DFT results

HSE run on Cs3K2LiBi2 [R-3m] finished: unit cell volume (hexagonal axes) = 1069 Å³, number of atoms in the cell = 24